Q: What does r2SCAN give for Cu6AlSi (Pmm2, No. 25)?
A: The elastic stiffness C11 is 290 GPa, the elastic stiffness C12 is 104 GPa, the elastic stiffness C13 is 103 GPa, the elastic stiffness C22 is 229 GPa, the elastic stiffness C23 is 121 GPa and the elastic stiffness C33 is 245 GPa.

Task: estimate the r2SCAN+rVV10 result for SrLa5Te8 (I-4, No. 82).
Answer: elastic stiffness C16 0.1 GPa

Task: estimate the r2SCAN result for SrPt2CuSi2 (P-3m1, No. 164).
Answer: elastic stiffness C11 210 GPa, elastic stiffness C12 130 GPa, elastic stiffness C13 57.7 GPa, elastic stiffness C33 143 GPa, elastic stiffness C44 35.3 GPa and elastic stiffness C14 23.1 GPa

Q: What does r2SCAN give for Mo5C2 (C2/c)?
A: The elastic stiffness C11 is 503 GPa, the elastic stiffness C12 is 181 GPa, the elastic stiffness C13 is 218 GPa, the elastic stiffness C22 is 470 GPa, the elastic stiffness C23 is 233 GPa and the elastic stiffness C33 is 446 GPa.

Q: What does r2SCAN give for Zn2O(SO4) (C2/m)?
A: The elastic stiffness C11 is 100 GPa, the elastic stiffness C12 is 45.5 GPa, the elastic stiffness C13 is 43.8 GPa, the elastic stiffness C22 is 171 GPa, the elastic stiffness C23 is 63.4 GPa and the elastic stiffness C33 is 119 GPa.

Task: estimate the r2SCAN result for Sc3Pd7Si4 (C2/m, No. 12).
Answer: elastic stiffness C46 5.2 GPa

Q: What does r2SCAN and PBEsol+U give for PdPt2F9 (C2, No. 5)?
A: The elastic stiffness C11 is 53.6 GPa, the elastic stiffness C12 is 5.2 GPa, the elastic stiffness C13 is 38.5 GPa, the elastic stiffness C22 is 25.1 GPa, the elastic stiffness C23 is 14.8 GPa and the elastic stiffness C33 is 77.6 GPa.

Task: estimate the r2SCAN result for NpO2(IO3) (Pna21).
Answer: elastic stiffness C11 123 GPa, elastic stiffness C12 3.7 GPa, elastic stiffness C13 6.8 GPa, elastic stiffness C22 38.5 GPa, elastic stiffness C23 35.5 GPa and elastic stiffness C33 58.0 GPa